DFT results

At the r2SCAN+rVV10 level, platinum diselenide (PtSe2) (R-3m) shows a B/G of 1.95, a P-wave velocity VP of 2.90 km/s, a S-wave velocity VS of 1.60 km/s, a mean sound velocity vm of 1.78 km/s, a ΘD of 188 K and a minimal lattice thermal conductivity (k_min) of 0.42 W/mK. At the r2SCAN+rVV10 level, C2H8Cl3MnN (P2_1/c) shows a B/G of 2.65, a P-wave velocity VP of 3.72 km/s, a S-wave velocity VS of 1.87 km/s, a mean sound velocity vm of 2.09 km/s, a ΘD of 275 K and a minimal lattice thermal conductivity (k_min) of 0.81 W/mK. At the r2SCAN level, CaNi4Sn2 (I4/mcm) (remark: metallic, and in good metals electrons carry most of the heat) shows a B/G of 3.44, a P-wave velocity VP of 4.73 km/s, a S-wave velocity VS of 2.17 km/s, a mean sound velocity vm of 2.44 km/s, a ΘD of 287 K and a minimal lattice thermal conductivity (k_min) of 0.79 W/mK. According to r2SCAN+U, RbMnPO4 (P2_1) has a B/G of 2.30, a P-wave velocity VP of 4.15 km/s, a S-wave velocity VS of 2.18 km/s, a mean sound velocity vm of 2.43 km/s, a ΘD of 288 K and a minimal lattice thermal conductivity (k_min) of 0.75 W/mK. According to r2SCAN, UIrGa (P-62m) (remark: metallic, and in good metals electrons carry most of the heat) has a B/G of 2.63, a P-wave velocity VP of 3.92 km/s, a S-wave velocity VS of 1.97 km/s, a mean sound velocity vm of 2.21 km/s, a ΘD of 247 K and a minimal lattice thermal conductivity (k_min) of 0.62 W/mK. At the r2SCAN level, YbAu2Si2 (I4/mmm) (remark: metallic, and in good metals electrons carry most of the heat) shows a B/G of 2.72, a P-wave velocity VP of 3.86 km/s, a S-wave velocity VS of 1.92 km/s, a mean sound velocity vm of 2.15 km/s, a ΘD of 242 K and a minimal lattice thermal conductivity (k_min) of 0.61 W/mK. At the r2SCAN level, BaRhIn (C2/m) (remark: metallic, and in good metals electrons carry most of the heat) shows a B/G of 2.17, a P-wave velocity VP of 2.91 km/s, a S-wave velocity VS of 1.55 km/s, a mean sound velocity vm of 1.74 km/s, a ΘD of 169 K and a minimal lattice thermal conductivity (k_min) of 0.36 W/mK. According to r2SCAN, CoRh5S8 (F-43m) has a B/G of 2.21, a P-wave velocity VP of 5.51 km/s, a S-wave velocity VS of 2.93 km/s, a mean sound velocity vm of 3.27 km/s, a ΘD of 379 K and a minimal lattice thermal conductivity (k_min) of 0.96 W/mK. According to r2SCAN+U, alpha-nickel molybdate has a B/G of 2.68, a P-wave velocity VP of 6.49 km/s, a S-wave velocity VS of 3.24 km/s, a mean sound velocity vm of 3.63 km/s, a ΘD of 469 K and a minimal lattice thermal conductivity (k_min) of 1.4 W/mK. According to r2SCAN, Ca2Mg3Ga2 (C2/m) (remark: metallic, and in good metals electrons carry most of the heat) has a B/G of 1.66, a P-wave velocity VP of 5.04 km/s, a S-wave velocity VS of 2.91 km/s, a mean sound velocity vm of 3.23 km/s, a ΘD of 332 K and a minimal lattice thermal conductivity (k_min) of 0.72 W/mK. At the r2SCAN level, V4CrSi3 (I4/mcm) (remark: metallic, and in good metals electrons carry most of the heat) shows a B/G of 1.44, a P-wave velocity VP of 8.10 km/s, a S-wave velocity VS of 4.86 km/s, a mean sound velocity vm of 5.38 km/s, a ΘD of 686 K and a minimal lattice thermal conductivity (k_min) of 1.8 W/mK. According to r2SCAN+rVV10, La6As2PTe3 (C2/m) (remark: metallic, and in good metals electrons carry most of the heat) has a B/G of 1.79, a P-wave velocity VP of 4.33 km/s, a S-wave velocity VS of 2.45 km/s, a mean sound velocity vm of 2.72 km/s, a ΘD of 258 K and a minimal lattice thermal conductivity (k_min) of 0.52 W/mK. According to r2SCAN, PrRh2B2C (I4/mmm) (remark: metallic, and in good metals electrons carry most of the heat) has a B/G of 3.04, a P-wave velocity VP of 5.97 km/s, a S-wave velocity VS of 2.85 km/s, a mean sound velocity vm of 3.21 km/s, a ΘD of 408 K and a minimal lattice thermal conductivity (k_min) of 1.2 W/mK. According to r2SCAN, barium tetraborate (BaB4O7) (Pmn2_1) has a B/G of 1.31, a P-wave velocity VP of 8.64 km/s, a S-wave velocity VS of 5.31 km/s, a mean sound velocity vm of 5.86 km/s, a ΘD of 843 K and a minimal lattice thermal conductivity (k_min) of 2.5 W/mK. According to r2SCAN, CaBi2F8 (I4/mmm) has a B/G of 2.76, a P-wave velocity VP of 4.12 km/s, a S-wave velocity VS of 2.04 km/s, a mean sound velocity vm of 2.29 km/s, a ΘD of 272 K and a minimal lattice thermal conductivity (k_min) of 0.73 W/mK. At the r2SCAN level, palladium sulfate (PdSO4) (C2/c) shows a B/G of 2.04, a P-wave velocity VP of 3.28 km/s, a S-wave velocity VS of 1.78 km/s, a mean sound velocity vm of 1.99 km/s, a ΘD of 245 K and a minimal lattice thermal conductivity (k_min) of 0.65 W/mK.